{"compound": "beta-ZnCePO", "system": "at 300 K", "method": "r2SCAN", "phonon thermal conductivity along the a axis [W m⁻¹ K⁻¹]": 8.6, "κ_ph ∥ b [W m⁻¹ K⁻¹]": 8.6, "c-axis phonon thermal conductivity k_ph [W m⁻¹ K⁻¹]": 5.4}
{"compound": "Co15Mn2Ce2", "space_group": "R-3m, No. 166", "method": "r2SCAN", "crystal density [g/cm3]": 8.58, "energy above the convex hull of competing phases [meV per atom]": 15, "cohesive energy [eV/atom]": 4.56, "Fermi-level density of states [per eV per atom]": 0.76}
{"compound": "SeICl", "space_group": "P1, No. 1", "method": "r²SCAN+rVV10 shifted to the HSE06 gap", "refractive index (589 nm, 36° from c)": 2.27, "refractive index at 589 nm for light polarized at 34° to a": 2.76, "RI at 589 nm (vibration direction 28° from b)": 3.13}
{"compound": "gamma-Ag2WO4", "space_group": "Fd-3m", "method": "r2SCAN", "net spin moment [μ_B/atom]": 0.0}
{"compound": "Be2MgAs2", "space_group": "P-3m1, No. 164", "method": "HSE06+SOC", "intrinsic S at T = 600 K (DOS scattering model) [uV/K]": -266, "intrinsic S at T = 900 K (DOS scattering model) [uV/K]": -272}
{"compound": "SnSi3", "space_group": "Cm, No. 8", "system": "on the lattice of GeSi3", "method": "HISS", "calculated minimum vertical band gap [eV]": 1.083}
{"compound": "PaCuBaS4", "space_group": "P2_1/m, No. 11", "method": "r2SCAN", "magnitude of the Cu quadrupole coupling constant [MHz]": 5.94, "highest pure quadrupole resonance frequency of copper [MHz]": 2.97, "electric field gradient (EFG) V_zz at protactinium nuclei [×10²¹ V/m²]": 43.0, "(V_xx − V_yy)/V_zz at the Pa site": 0.79}
{"compound": "ZnAgPd2", "space_group": "Fm-3m, No. 225", "system": "at 12 GPa", "method": "MS2", "density of states within about 0.2 eV of the Fermi energy [states/eV per atom]": 0.165, "avg. Fermi velocity v_F [10⁵ m/s]": 10.50}
{"compound": "Sr2Co6AlGa3", "space_group": "P-6m2", "method": "vdW-DF", "density of states within about 0.4 eV of the Fermi energy [states/eV per atom]": 1.197, "spin polarisation of the electronic states near the Fermi level [%]": -54.94, "largest local magnetic moment (spin contribution) [μB]": 0.747}
{"compound": "Co4ZrGe6", "space_group": "I-42m, No. 121", "method": "r2SCAN", "C11 [GPa]": 259, "C12 [GPa]": 79.0, "C13 [GPa]": 102, "C33 [GPa]": 277, "C44 [GPa]": 71.2, "C66 [GPa]": 16.2}
{"compound": "BaCuGe2", "space_group": "R-3m", "system": "on the lattice of BaPdGe2", "method": "MS2", "avg. Fermi velocity v_F [10⁵ m/s]": 5.660}
{"compound": "Ga3IrSc3Ge2", "space_group": "P-62m, No. 189", "system": "193Ir Mössbauer spectroscopy", "method": "r2SCAN", "Ir IS vs. Ir metal [mm/s]": 0.50}